Calculated properties

C14 ZrAl2 (#194), wavelength: 250, thickness: 10 by PBE => least plasma energy over polarisations 2.09 eV, reflectance at 250 nm 58 %, plasmonic quality −ε1/ε2 at 250 nm 0.56, lightness L* 79, redness a* 0.00, yellowness b* 1
Li2CuAs (#216) by HSE06 => calculated least direct gap 1.51 eV
TiSi (Cmmm), (010) surface, 10.3 Å film by PW91 (remark: doubtful: it includes the strain energy of another functional's geometry) => surface energy 1.09 J/m2
KAl(SO4)2 (#147) by r2SCAN => density 2.78 g/cm³, energy above competing phases -34 meV/atom, cohesive energy 4.82 eV/atom; vs observed: KAl(SO4)2 (P321): density = 2.75 g/cm³